{"formula": "Cs₄O₁₂Br", "sg": "Im3̄, #204", "xc": "DFT (r2SCAN)", "unit cell volume (Z = 2) [Å³]": 774.5}
{"formula": "TaGe", "sg": "I41md", "xc": "DFT (r2SCAN)", "unit cell volume (8 atoms) [Å³]": 142.4}
{"formula": "IrPdLa₂O₆", "sg": "P1̄, #2", "xc": "DFT (r2SCAN)", "unit cell volume (20 atoms) [Å³]": 270.6}
{"formula": "BeCuAgGeSe4", "sg": "I-4", "xc": "DFT-PBEsol", "unit cell volume (Z = 2) [Å³]": 339.9}
{"formula": "Np₃CrK₃S₈", "sg": "R3̄m, #166", "xc": "r2SCAN+rVV10", "unit cell volume (hexagonal axes) [Å³]": 1202, "number of formula units Z": 3}
{"formula": "wolframite-type MoMnO₄", "sg": "P2/c, #13", "xc": "DFT-PBEsol", "remark": "not the ground state", "unit cell volume (12 atoms) [Å³]": 130.9}
{"formula": "Cu2FBr", "sg": "Pmmn", "xc": "DFT-PBE", "unit cell volume [Å³]": 125.3, "number of formula units Z": 2}
{"formula": "Pb₃SrGeSe₅", "sg": "R3m, #160", "xc": "r2SCAN+rVV10", "unit cell volume (hexagonal axes, 30 atoms) [Å³]": 837.3}
{"formula": "La₃P₂Se", "sg": "C2/m, #12", "xc": "PET-OMat-S (machine-learned potential)", "unit cell volume (Z = 2) [Å³]": 334.4}
{"formula": "ThOCl", "sg": "R3̄m, #166", "xc": "r2SCAN+rVV10", "unit cell volume (hexagonal axes) [Å³]": 393.7, "number of formula units Z": 6}
{"formula": "Al₃CoPt₂", "sg": "P4/mmm, #123", "xc": "r2SCAN-L", "unit cell volume [Å³]": 80.78, "number of atoms in the cell": 6}
{"formula": "Zn₂NiSr₆", "sg": "I4/m, #87", "xc": "DFT (r2SCAN)", "unit cell volume [Å³]": 1324, "number of atoms in the cell": 36}
{"formula": "Zn₂CuPd", "sg": "P4/mmm, #123", "xc": "DFT (r2SCAN)", "unit cell volume [Å³]": 52.91, "number of formula units Z": 1}
{"formula": "MoZr₂Ge₂", "sg": "P4/mbm, #127", "xc": "DFT (r2SCAN)", "unit cell volume [Å³]": 178.6, "number of atoms in the cell": 10}
{"formula": "Hg2SnGeAs4", "sg": "I-4", "xc": "DFT (r2SCAN)", "unit cell volume (16 atoms) [Å³]": 431.7, "volume per atom [Å³]": 26.98}
{"formula": "GdLuO3", "sg": "Pnma", "xc": "DFT-PBE", "unit cell volume [Å³]": 281.2, "number of formula units Z": 4, "volume per atom [Å³]": 14.06}